Computed values

We ran r²SCAN on Cs1 N2 Ta1 (I-42d) and found that its density is 6.66 g/cm³, its energy above competing phases is -250 meV/atom and its cohesive energy is 5.68 eV/atom.

We ran r²SCAN+rVV10 on wurtzite zinc selenide and found that its density is 5.34 g/cm³, its energy above competing phases is -490 meV/atom and its cohesive energy is 3.02 eV/atom. In the lab, ZnSe (P63mc) shows a density of 5.26 g/cm³ (wurtzite, 300 K). In the lab, ZnSe (phase not stated) shows a cohesive energy of 125 kcal/mol (four-coordinate structure).